Cd3Al3SbAs2Se3 (Cm, no. 8) was studied in HSE (remark: doubtful: it includes the strain energy of another functional's geometry), where its energy of mixing from CdAlAsSe and CdAlSbSe in the R3m structure equals 0.224 meV/atom.